DFT results

| formula | space group | theory | conventional cell volume [Å³] | number of atoms in the cell |
|---|---|---|---|---|
| HfPtGa | P-6m2, #187 | r²SCAN | 50.54 | 3 |